DFT results

r²SCAN+U predicts that Lu₁₆Cu₁₅MoO₄₈ (space group P1̄, no. 2) has a shear modulus of 65 GPa and a Young's modulus of 171 GPa.
r2SCAN predicts that Ca₃Mn₃N₅ (space group P1̄, no. 2) has an electron density of states mass of 4.4 m_e, an effective density of conduction states at 300 K of 2.3e+20 per cm³, a distance to the next conduction band of its spin of 0.06 eV, a hole mass of 4.4 m_e, a hole density of states mass of 4.4 m_e and an effective density of valence states at 300 K of 2.3e+20 per cm³.
PET-OMat-S+D3(BJ) (machine-learned potential) gives ordered In₀.₅Al₀.₅P (space group P3m1, no. 156) (at p = 1 GPa) (remark: without LO-TO splitting) a highest zone-center phonon frequency of 426 cm-1.
r2SCAN gives Ca₃Cu₄Zn₂ (space group C2/m, no. 12) a plasma frequency of 4.69 eV, a rms Fermi velocity of 5.67 ×10⁵ m/s, a resistivity times mean free path of 13.8 ×10⁻¹⁶ Ω m², a lowest plasma frequency of 3.10 eV, a highest plasma frequency of 5.70 eV and a resistivity times mean free path along best axis of 10.1 ×10⁻¹⁶ Ω m².
HSE06 predicts that LaAcNi2Sb2 (space group P-3m1) has a calculated band gap of 0.0 eV.
HSE06+BSE predicts that AgSnGaF₆ (space group P312, no. 149) (at p = 15 GPa) has a binding energy of the lowest direct exciton of 0.837 eV, an energy of the lowest bright exciton of 2.788 eV and a refractive index at 589 nm with excitons of 2.075.
r²SCAN+rVV10 predicts that GeP₂S₆ (space group R3, no. 146) (300 K) has a frequency below which heat is carried (50%) of 54 cm-1 and a frequency below which heat is carried (90%) of 88 cm-1.
PET-OMAD-S (machine-learned potential) predicts that Hf₂CuAuZn₈ (space group Immm, no. 71) has a shear modulus (Hill average) of 34.93 GPa, a Young's modulus (Hill average) of 95.18 GPa, a highest zone-centre vibration of the computed cell of 241.8 cm⁻¹, an energy of mixing from HfAuZn4 and HfCuZn4 in the P6/mmm structure of 2.741 meV/atom, a Poisson's ratio (Hill average) of 0.362 and a longitudinal speed of sound in a polycrystal of 3.925 km/s.